First-principles data

Ag5Br12Pu (No. 12); r2SCAN+rVV10; sizes of spin moments (with spin-orbit coupling, Pu) 3.90 μB
Cr2K2Se6U (No. 12); r2SCAN+rVV10; sizes of spin moments (with spin-orbit coupling, Cr) 2.99 μB; sizes of spin moments (with spin-orbit coupling, U) 1.84 μB; net spin moment (with spin-orbit coupling) 7.89 μB per formula unit
BiCrSe2 (P21/m); r2SCAN+rVV10; sizes of spin moments (with spin-orbit coupling, Cr) 2.81 μB
Eu4LuS12Sn3 (No. 26); DFT (r2SCAN); sizes of spin moments (with spin-orbit coupling, Eu) 6.63 μB; net spin moment (with spin-orbit coupling) 13.46 μB per formula unit
KLiOsBr6 (P-31c); r2SCAN+rVV10; sizes of spin moments (with spin-orbit coupling, Os) 1.14 μB; net spin moment (with spin-orbit coupling) 1.84 μB per formula unit
Na3S6Sr2U (No. 12); r2SCAN+rVV10; sizes of spin moments (with spin-orbit coupling, U) 1.10 μB
AgF6FeTl2 (No. 148); r2SCAN+U; sizes of spin moments (with spin-orbit coupling, Fe) 4.06 μB
As2I2Rb5 (No. 64); r2SCAN+rVV10; sizes of spin moments (with spin-orbit coupling, As) 0.16 μB; net spin moment (with spin-orbit coupling) 0.99 μB per formula unit